Computed values

Pd6Sn2P [P-62m, no. 189] by r2SCAN -> field gradient Vzz (Sn) 10.4 ×10²¹ V/m², field gradient's asymmetry (Sn) 0.00, field gradient Vzz (P) -1.05 ×10²¹ V/m², field gradient's asymmetry (P) 0.00
YZnGe2 [I4/mmm] by r2SCAN -> field gradient Vzz (Y) 3.57 ×10²¹ V/m², field gradient's asymmetry (Y) 0.00, field gradient Vzz (Zn) -0.32 ×10²¹ V/m², field gradient's asymmetry (Zn) 0.00, quadrupole coupling size (Zn) 0.954 MHz, highest NQR line (Zn) 0.286 MHz
ScIr2Zn [P4/mmm] by r2SCAN -> field gradient Vzz (Sc) -1.45 ×10²¹ V/m², field gradient's asymmetry (Sc) 0.00, quadrupole coupling size (Sc) 7.69 MHz, highest NQR line (Sc) 1.65 MHz, field gradient Vzz (Zn) -0.91 ×10²¹ V/m², field gradient's asymmetry (Zn) 0.00
BaPtCu [P-6m2, no. 187] by r2SCAN -> field gradient Vzz (Ba) -11.5 ×10²¹ V/m², field gradient's asymmetry (Ba) 0.00, quadrupole coupling size (Ba) 65.7 MHz, highest NQR line (Ba) 32.8 MHz, field gradient Vzz (Cu) 6.35 ×10²¹ V/m², field gradient's asymmetry (Cu) 0.00
Mg2Ga6Sn [Imm2, no. 44] by r2SCAN -> field gradient Vzz (Sn) 3.71 ×10²¹ V/m², field gradient's asymmetry (Sn) 0.14
LiAg5Br2Cl4 [Amm2] by r²SCAN+rVV10 -> field gradient Vzz (Li) -0.031 ×10²¹ V/m², field gradient's asymmetry (Li) 0.25, quadrupole coupling size (Li) 0.030 MHz, highest NQR line (Li) 0.015 MHz, field gradient Vzz (Br) -14.1 ×10²¹ V/m², field gradient's asymmetry (Br) 0.57
PbSb4S7 [P21/m, no. 11] by r²SCAN+rVV10 -> field gradient Vzz (Pb) -9.54 ×10²¹ V/m², field gradient's asymmetry (Pb) 0.56
Pd3AgBi [P21/m, no. 11] by r2SCAN -> field gradient Vzz (Ag) 2.29 ×10²¹ V/m², field gradient's asymmetry (Ag) 0.68, field gradient Vzz (Bi) 10.3 ×10²¹ V/m², field gradient's asymmetry (Bi) 0.59, quadrupole coupling size (Bi) 105 MHz, highest NQR line (Bi) 17.0 MHz
Sc5CSe5 [C2/m, no. 12] by r2SCAN -> field gradient Vzz (C) 1.67 ×10²¹ V/m², field gradient's asymmetry (C) 0.19
La2Ni4As3P [P-4m2, no. 115] by r2SCAN -> field gradient Vzz (La) -0.98 ×10²¹ V/m², field gradient's asymmetry (La) 0.10, quadrupole coupling size (La) 4.88 MHz, highest NQR line (La) 1.05 MHz, field gradient Vzz (P) -4.84 ×10²¹ V/m², field gradient's asymmetry (P) 0.00
Ti3Nb3Ge2Si [P-62m, no. 189] by r2SCAN -> field gradient Vzz (Ti) -1.38 ×10²¹ V/m², field gradient's asymmetry (Ti) 0.30, quadrupole coupling size (Ti) 8.27 MHz, highest NQR line (Ti) 1.76 MHz, field gradient Vzz (Nb) -4.34 ×10²¹ V/m², field gradient's asymmetry (Nb) 0.70
Ag7RhF12 [R-3, no. 148] by r2SCAN -> field gradient Vzz (Rh) -3.86 ×10²¹ V/m², field gradient's asymmetry (Rh) 0.00
RbPbGaF6 [P312, no. 149] by r2SCAN -> field gradient Vzz (Ga) 0.74 ×10²¹ V/m², field gradient's asymmetry (Ga) 0.00, quadrupole coupling size (Ga) 3.04 MHz, highest NQR line (Ga) 1.52 MHz, field gradient Vzz (F) 8.07 ×10²¹ V/m², field gradient's asymmetry (F) 0.41
AgNiTe4 [P2/m, no. 10] by r²SCAN+rVV10 -> field gradient Vzz (Ag) 6.95 ×10²¹ V/m², field gradient's asymmetry (Ag) 0.02, field gradient Vzz (Ni) -1.22 ×10²¹ V/m², field gradient's asymmetry (Ni) 0.08, quadrupole coupling size (Ni) 4.79 MHz, highest NQR line (Ni) 2.40 MHz
Cu5Ga [P-62m, no. 189] by r2SCAN -> field gradient Vzz (Ga) 0.22 ×10²¹ V/m², field gradient's asymmetry (Ga) 0.00, quadrupole coupling size (Ga) 0.921 MHz, highest NQR line (Ga) 0.461 MHz
NiCu [P-6m2, no. 187] by r2SCAN -> field gradient Vzz (Ni) -4.94 ×10²¹ V/m², field gradient's asymmetry (Ni) 0.00, quadrupole coupling size (Ni) 19.4 MHz, highest NQR line (Ni) 9.68 MHz, field gradient Vzz (Cu) -0.67 ×10²¹ V/m², field gradient's asymmetry (Cu) 0.00